Simulation summary

Ag2 Al7 Ca1 Y2 in R-3m | r²SCAN | bulk modulus: 84 GPa
Cu2 La2 P3 in P-1, S substitutional on P (8-fold site), substitution level 1/12 | HSE06 (remark: doubtful: it includes the strain energy of another functional's geometry) | substitution energy: -0.5 eV
O6 Pd1 Te1 Zn1 in P-31c, hole carriers | HSE06 + spin-orbit coupling | Seebeck coefficient at 900 K (doping 1e+18 per cm³): 854 μV/K | Seebeck coefficient at 900 K (doping 1e+19 per cm³): 656 μV/K | Seebeck coefficient at 900 K (doping 1e+20 per cm³): 457 μV/K | Seebeck coefficient at 900 K (doping 1e+21 per cm³): 258 μV/K
C1 In1 Sc2 V1 in P4/mmm | r²SCAN | interband ε2 (0.5 eV): 13 | interband ε2 (0.75 eV): 16 | interband ε2 (1 eV): 18 | interband ε2 (1.25 eV): 23 | interband ε2 (1.5 eV): 22 | interband ε2 (2 eV): 18
Bi1 Se3 Y1 in P21/m, Bi on the Se site, Wyckoff position 2e at (0.75, 0.25, -0.02) | HSE06 (remark: further charges may be stable) | transition level above valence band (+3/0): 0.57 eV | transition level below conduction band (+3/0): 1.35 eV | transition level above valence band (0/-1): 0.76 eV | transition level below conduction band (0/-1): 1.16 eV
Ba2MgPtAu in P4/nmm | r²SCAN | electrons per atom (filled shells, Ba 5p): 6.0 | band centre from the Fermi level (filled shells, Ba 5p): -13.91 eV | electrons per atom (filled shells, Pt 5d): 9.6 | band centre from the Fermi level (filled shells, Pt 5d): -2.62 eV | electrons per atom (filled shells, Au 5d): 9.9 | band centre from the Fermi level (filled shells, Au 5d): -4.82 eV
BaY2Au2ZnSb4 in I-42d, (211) surface | r²SCAN | surface energy: 0.6 J/m²
Ir1 O12 Pr6 in R-3 | r²SCAN | volume: 16 Å³ per atom
RbGaPH in P3m1 | r²SCAN (remark: without LO-TO splitting) | top optical phonon: 1644 cm⁻¹
Li3Mg2USe6 in C2/m | r²SCAN | mean Bader basin volume (Li): 4.0 Å³ | mean Bader basin volume (Mg): 6.1 Å³ | mean Bader basin volume (U): 19.1 Å³ | mean Bader basin volume (Se): 35.4 Å³
Ag1 Ba1 Pd1 Sb2 in P4/nmm | r²SCAN+rVV10 | colour CIELAB (L*): 66 | colour CIELAB (a*): 8 | colour CIELAB (b*): -4 | colour CIELAB (C*): 9
Cd2 K3 O6 Sb1 in C2/m | PBEsol, with HSE06's band energies | acoustic phonons' share of the electrons' resistance, to the nearest 5%: 0.00 % | momentum relaxation time of electrons: 20 fs | electron mobility from full matrix elements, along the best axis: 110 cm²/(V s) | size of the Seebeck coefficient with 10¹⁸ electrons per cm³, by that model: 310 μV/K | electrons' density-of-states mass on HSE06's bands: 0.35 mₑ | weighted electron mobility, the mobility times the density-of-states mass to the power 3/2: 20 cm²/(V s)
Ba2 Bi1 Cu2 S5 in C2/m, (31-1) surface, outermost layer Cu, subsurface Ba | r²SCAN | work function: 4.2 eV
As3 Cs1 Mg1 Zn3 in Pmm2 | r²SCAN | lattice constant a: 4.197 Å | lattice constant b: 4.283 Å | lattice constant c: 10.73 Å | density: 4.976 g/cm³ | mean distance to the nearest neighbour: 2.688 Å
Sc1 Si1 Te1 in P-3m1, spin-orbit: if heavy | Ziman's formula (on r²SCAN's electron-phonon coupling, with PBEsol's spin-orbit correction) | rise of the phonon-limited resistivity with temperature at 300 K in r2SCAN, with any correction for spin-orbit coupling: 0.380 % per K
SrCaSn2O6 in P4/mmm | GGA-PBEsol | volume: 13 Å³ per atom
Mn2Pd6Au in Fmmm | r²SCAN (remark: metallic, and in good metals electrons carry most of the heat) | bulk over shear modulus: 3.11 | longitudinal sound speed: 4.45 km/s | transverse sound speed: 2.11 km/s | mean sound speed: 2.38 km/s | Debye temperature: 286 K | minimum lattice thermal conductivity: 0.79 W/(m K)
Ge4 Mg3 Pt4 in Immm | r²SCAN | width of hyperbolic range: 0.00 eV | mean interband ε2 from 800 to 2500 nm: 35
B1 Ir2 Ru1 Sc1 in P4/mmm | r²SCAN | plasma frequency: 4.12 eV | rms Fermi velocity: 5.71 ×10⁵ m/s | resistivity times mean free path: 16.8 ×10⁻¹⁶ Ω m² | lowest plasma frequency: 3.78 eV | highest plasma frequency: 4.71 eV | resistivity times mean free path along best axis: 13.3 ×10⁻¹⁶ Ω m²
Sc5HfN5 in C2/m, at 6 GPa | r²SCAN | lattice constant a: 10.02 Å | lattice constant b: 4.458 Å | lattice constant c: 6.317 Å | density: 5.879 g/cm³ | mean distance to the nearest neighbour: 2.193 Å | shortest distance from Hf to its first shell of neighbours: 2.222 Å
Pt1 S2 Se4 Sn2 in P3m1 | HSE06 | theoretical widest gap near the Fermi level: 0.760 eV | theoretical gap between filled and empty levels: 0.760 eV
CsSmCdSe3 in Cmcm, on the r2SCAN+rVV10 structure | r²SCAN0 (remark: 4f levels left out) | theoretical least direct gap: 4.01 eV [expt.: band gap = 2.45 eV (single crystal, (001) face)]
O3 Sb2 in Pccn, (100) surface, outermost layer Sb, subsurface O | r²SCAN | tensile surface stress averaged over directions: 0.1 N/m
Am1 Bi1 O6 Ra2 in C2/m | r²SCAN (remark: One compound that might be among its lowest competing phases, Ra10Bi9AmO30 (structure by analogy, space group P-1, with 50 atoms in its primitive cell), went uncalculated, so the energy above the hull may be too low) | energy above hull: 0.0 meV/atom